Simulation summary

YFeAl₃ (space group Pnma, no. 62) | r2SCAN | mean Bader basin volume (Y) 17.1 Å³ | mean Bader basin volume (Fe) 28.3 Å³ | mean Bader basin volume (Al) 14.7 Å³
Ti3AuGa2 (space group P4/mmm) | r2SCAN | mean Bader basin volume (Ti) 11.7 Å³ | mean Bader basin volume (Au) 21.8 Å³ | mean Bader basin volume (Ga) 19.3 Å³
Hf3Fe2Ag (space group P4/mmm) | r2SCAN | mean Bader basin volume (Hf) 14.9 Å³ | mean Bader basin volume (Fe) 17.6 Å³ | mean Bader basin volume (Ag) 22.5 Å³
V₅FeRu₄ (space group P4/mmm, no. 123) | r2SCAN | mean Bader basin volume (V) 9.6 Å³ | mean Bader basin volume (Fe) 13.7 Å³ | mean Bader basin volume (Ru) 17.6 Å³
Rb₃PaTe₄ (space group Cmmm, no. 65) | r2SCAN+rVV10 | mean Bader basin volume (Rb) 30.6 Å³ | mean Bader basin volume (Pa) 23.0 Å³ | mean Bader basin volume (Te) 54.4 Å³
Hf₄Au₂CN (space group P3̄m1, no. 164) | r2SCAN | mean Bader basin volume (Hf) 13.0 Å³ | mean Bader basin volume (Au) 25.4 Å³ | mean Bader basin volume (C) 13.9 Å³ | mean Bader basin volume (N) 12.2 Å³
Mg5Rh6Ga (space group Immm) | r2SCAN | mean Bader basin volume (Mg) 5.1 Å³ | mean Bader basin volume (Rh) 22.7 Å³ | mean Bader basin volume (Ga) 12.0 Å³
La₄SiSbSe₂ (space group P2/m, no. 10) | r2SCAN+rVV10 | mean Bader basin volume (La) 23.9 Å³ | mean Bader basin volume (Si) 37.2 Å³ | mean Bader basin volume (Sb) 41.6 Å³ | mean Bader basin volume (Se) 35.1 Å³